Simulation summary

| compound | symmetry | functional | result |
|---|---|---|---|
| Zr₈C₃O₂ | C2/m, no. 12 | r2SCAN | unit cell volume 400.7 Å³; number of formula units Z 2 |
| Ba-122 (Fe₂BaAs₂) | - | PET-OMat-S (machine-learned potential) | unit cell volume 201.3 Å³; number of formula units Z 2 |
| fergusonite NbSmO₄ | - | r²SCAN0 | unit cell volume (24 atoms) 305.5 Å³ |
| Ta₃AsTe₃ | P6₃/m, no. 176 | r²SCAN+rVV10 | unit cell volume (Z = 2) 329.3 Å³ |
| Sc₃B₅As₈ | Pm, no. 6 | PBE | unit cell volume (Z = 1) 284.8 Å³ |
| Ga₃Ca₃Si | C2/m, no. 12 | r2SCAN | unit cell volume (Z = 4) 658.3 Å³; volume per atom 23.51 Å³ |
| InGa3As4 | Amm2 | PET-OMat-S (machine-learned potential) | unit cell volume 404.7 Å³; number of formula units Z 2; volume per atom 25.29 Å³ |
| Ni5ZnSi2 | Cmmm | r2SCAN | unit cell volume 173.0 Å³; number of formula units Z 2 |
| AgHg2GaSe4 | I-42m | optPBE-vdW | unit cell volume (16 atoms) 458.4 Å³ |
| SrB₂O₄ | C2, no. 5 | r²SCAN+rVV10 | unit cell volume 168.4 Å³; number of formula units Z 2 |
| TcNbO₆ | R3, no. 146 | vdW-DF-cx | unit cell volume (hexagonal axes) 313.2 Å³; number of atoms in the cell 24 |
| α-Cr₂Zr | - | r2SCAN | unit cell volume 400.8 Å³; number of atoms in the cell 24; volume per atom 16.70 Å³ |
| TlAlAu₂Ti₂ | P-4m2, no. 115 | PBEsol | unit cell volume (6 atoms) 117.5 Å³ |
| Co₂ThSi₂ | I4/mmm, no. 139 | r²SCAN+rVV10 | unit cell volume (10 atoms) 155.2 Å³ |
| SnCe₃S₈ | Pm-3m, no. 221 | SevenNet-0 (machine-learned potential) | unit cell volume (Z = 1) 280.3 Å³ |
| ZnSr₂GeS₅ | Cmce, no. 64 | r2SCAN | unit cell volume (72 atoms) 1731 Å³ |